Simulation summary

Task: estimate the DFT-PBE result for Ta4VGe3B [Cmcm].
Answer: magnetic moment per formula unit 0.00 μB

Task: estimate the DFT-PBEsol result for Pt3Ni3Fe4V2 [I4/mmm] (remark: another spin order may be lower).
Answer: magnetic moment per formula unit 12.23 μB

Q: What does HSE12 give for Pt2VSSe5 [P3m1] (remark: another spin order may be lower)?
A: The magnetic moment per formula unit is 1.06 μB.

Q: What does vdW-DF-cx give for Fe3WTi2 [P4/mmm] (remark: another spin order may be lower)?
A: The magnetic moment per formula unit is 1.76 μB.

Q: What does r2SCAN+rVV10 give for KMg4AsP2 [R-3m]?
A: The magnetic moment per formula unit is 0.00 μB.

Q: What does DFT-r2SCAN give for BePt [Pm-3m]?
A: The magnetic moment per formula unit is 0.00 μB.

Task: estimate the DFT-r2SCAN result for Ag2CsAsSe3S [Ama2].
Answer: magnetic moment per formula unit 0.00 μB

Task: estimate the DFT (LDA) result for MnO2 (manganese dioxide) [I4_1/amd] (remark: not the ground state).
Answer: magnetic moment per formula unit 2.96 μB